{"formula": "VWP₂", "sg": "Pmc2₁", "xc": "DFT-r2SCAN", "unit-cell volume (Z = 2) [Å³]": 111.9}